First-principles data

In experiments on CaO2 (I4/mmm), the formation enthalpy is -661 kJ/mol, or -2.28 eV/atom (298 K). Calculations on calcium dioxide in #205 with r2SCAN yield a formation energy from the elements of -2.1 eV/atom.
With r²SCAN+U, we obtain for K<sub>2</sub>BaMnFe<sub>2</sub>O<sub>6</sub> in #122 a formation energy from the elements of -2.0 eV/atom.
With r2SCAN, we obtain for GdScZn4 in P6/mmm a formation energy from the elements of -0.4 eV/atom.
Calculations on Rb<sub>2</sub>PbSn in #15 with r²SCAN+rVV10 yield a formation energy from the elements of -0.4 eV/atom.
Calculations on Zn<sub>8</sub>Se<sub>3</sub>Te<sub>5</sub> in #156 with PBEsol yield a formation energy from the elements of -0.5 eV/atom.
With r²SCAN+rVV10, we obtain for Ba<sub>2</sub>CdNpS<sub>5</sub> in #36 a formation energy from the elements of -1.9 eV/atom.
With r2SCAN, we obtain for La<sub>5</sub>Sn<sub>4</sub> in #62 a formation energy from the elements of -0.9 eV/atom.
With PBEsol, we obtain for Fe3Mn2Pt4Ni3 in P2/m (remark: doubtful) a formation energy from the elements of -0.1 eV/atom.
With PET-OMAD-S (machine-learned potential), we obtain for Mg4Sn3GeP8 in P1 a formation energy from the elements of -0.3 eV/atom.
With optB86b-vdW, we obtain for AcInSe<sub>2</sub> in #141 a formation energy from the elements of -1.3 eV/atom.
Calculations on LaY<sub>3</sub>Co<sub>2</sub> in #12 with r2SCAN yield a formation energy from the elements of 0.0 eV/atom.
With r2SCAN, we obtain for Ag<sub>4</sub>In<sub>3</sub>Sn<sub>2</sub>Sb in #156 a formation energy from the elements of 0.0 eV/atom.
With PBEsol+D3, we obtain for Al<sub>4</sub>SnO<sub>8</sub> in #12 a formation energy from the elements of -2.8 eV/atom.
With r2SCAN, we obtain for RuRh<sub>3</sub> in #123 a formation energy from the elements of 0.0 eV/atom.
Calculations on Ir<sub>5</sub>Sn<sub>6</sub>Bi in #107 with r2SCAN yield a formation energy from the elements of -0.2 eV/atom.
Calculations on wurtzite-stannite Cu<sub>2</sub>MgSiS<sub>4</sub> with r²SCAN-L yield a formation energy from the elements of -0.8 eV/atom.
With r²SCAN+rVV10, we obtain for B<sub>4</sub>P<sub>2</sub>Br<sub>4</sub> in #14 a formation energy from the elements of -0.3 eV/atom.
Experiment gives GeS (orthorhombic, Pnma) a formation enthalpy of -69 kJ/mol, or -0.358 eV/atom. Calculations on rocksalt germanium(II) sulfide with r2SCAN yield a formation energy from the elements of -0.1 eV/atom.
With revTPSS, we obtain for Pb<sub>6</sub>Se<sub>5</sub>Te in #12 (remark: doubtful: it includes the strain energy of another functional's geometry) a formation energy from the elements of -0.5 eV/atom.
With r2SCAN, we obtain for TbGeO3F in Cmc21 a formation energy from the elements of -2.9 eV/atom.
Calculations on Sc12Co5Te in Immm with r2SCAN yield a formation energy from the elements of -0.3 eV/atom.
With r2SCAN, we obtain for Sn<sub>6</sub>NO in #148 a formation energy from the elements of 0.3 eV/atom.
As measured, Ag0.5Au0.5 (alloy, Fm-3m) has a formation enthalpy of -0.95 kcal/mol (solid solution). Calculations on AuAg in #11 with WC (remark: doubtful: it includes the strain energy of another functional's geometry) yield a formation energy from the elements of -0.1 eV/atom.
With PBEsol, we obtain for ScPd<sub>4</sub>AlGa<sub>2</sub> in #123 a formation energy from the elements of -0.8 eV/atom.